{"formula": "ScGe2SbSeS4", "sg": "Cm", "xc": "PBEsol", "remark": "doubtful", "one-third of the trace of the high-frequency dielectric tensor": 19.46, "direction-averaged n(0)": 4.411}
{"formula": "Li2EuGeS4", "sg": "I-42m", "xc": "r²SCAN+U", "average on-site plus induced spin moment μ_s per Eu [μB]": 6.99}
{"formula": "Mg4Te3S", "sg": "Pmn21", "xc": "r²SCAN+rVV10", "elastic tensor component C11 [GPa]": 63.8, "elastic tensor component C12 [GPa]": 36.2, "elastic tensor component C13 [GPa]": 30.2, "elastic tensor component C22 [GPa]": 63.4, "elastic tensor component C23 [GPa]": 30.1, "elastic tensor component C33 [GPa]": 68.8}
{"formula": "KAu11Ga20", "sg": "P4/mmm", "case": "(001) surface", "xc": "r²SCAN+rVV10", "electron work function [eV]": 2.0}